tetragonal BaAuZn2Ge [I4mm, No. 107] was studied in r²SCAN, where its superconducting critical temperature T_c at μ* = 0.10 equals 0.88 K and its superconducting critical temperature T_c at μ* = 0.16 equals 0.22 K.
Within r²SCAN, RuB2 [Pmmn] is found to have a superconducting critical temperature T_c at μ* = 0.10 of 1.2 K and a superconducting critical temperature T_c at μ* = 0.16 of 0.16 K.
Within r²SCAN, hexagonal YRh3B2 [P6/mmm, No. 191] is found to have a superconducting critical temperature T_c at μ* = 0.10 of 5.3 K and a superconducting critical temperature T_c at μ* = 0.16 of 2.9 K.
Within r²SCAN, rhombohedral Zr3O [R32, No. 155] is found to have a superconducting critical temperature T_c at μ* = 0.10 of 0.00 K and a superconducting critical temperature T_c at μ* = 0.16 of 0.00 K.
cubic Ba3Ir4Sn4 [I-43m, No. 217] was studied in r²SCAN, where its superconducting critical temperature T_c at μ* = 0.10 equals 1.0 K and its superconducting critical temperature T_c at μ* = 0.16 equals 0.25 K.
Within r²SCAN, tetragonal Sr5Zn3 [P4/mmm, No. 123] is found to have a superconducting critical temperature T_c at μ* = 0.10 of 0.00 K and a superconducting critical temperature T_c at μ* = 0.16 of 0.00 K.
Within r²SCAN, hexagonal Mg4RhPtSi2 [P-6m2, No. 187] is found to have a superconducting critical temperature T_c at μ* = 0.10 of 0.00 K and a superconducting critical temperature T_c at μ* = 0.16 of 0.00 K.
NbO-type WN was studied in r²SCAN, where its superconducting critical temperature T_c at μ* = 0.10 equals 3.7 K and its superconducting critical temperature T_c at μ* = 0.16 equals 1.5 K.
monoclinic Sr3Zn2Ge4 [C2/m, No. 12] was studied in r²SCAN, where its superconducting critical temperature T_c at μ* = 0.10 equals 0.33 K and its superconducting critical temperature T_c at μ* = 0.16 equals 0.00 K.
Within r²SCAN, Ti2C [Fd-3m] is found to have a superconducting critical temperature T_c at μ* = 0.10 of 0.00 K and a superconducting critical temperature T_c at μ* = 0.16 of 0.00 K.
Within r²SCAN, orthorhombic ScAg3 [Pmmn, No. 59] is found to have a superconducting critical temperature T_c at μ* = 0.10 of 0.00 K and a superconducting critical temperature T_c at μ* = 0.16 of 0.00 K.
cubic Ca6Sn2ON [Fm-3m, No. 225] was studied in r²SCAN, where its superconducting critical temperature T_c at μ* = 0.10 equals 0.00 K and its superconducting critical temperature T_c at μ* = 0.16 equals 0.00 K.
Within r²SCAN, alpha-Ta2C [P-3m1] is found to have a superconducting critical temperature T_c at μ* = 0.10 of 0.00 K and a superconducting critical temperature T_c at μ* = 0.16 of 0.00 K.
rhombohedral Ni3S2 was studied in r²SCAN, where its superconducting critical temperature T_c at μ* = 0.10 equals 0.00 K and its superconducting critical temperature T_c at μ* = 0.16 equals 0.00 K.
Ca3PtAl3Ge2 [P-62m] was studied in r²SCAN, where its superconducting critical temperature T_c at μ* = 0.10 equals 0.00 K and its superconducting critical temperature T_c at μ* = 0.16 equals 0.00 K.
Within PBEsol with spin–orbit coupling, tetragonal SrAuIn3 [I4mm, No. 107] is found to have a superconducting critical temperature T_c at μ* = 0.10 of 0.51 K and a superconducting critical temperature T_c at μ* = 0.16 of 0.00 K.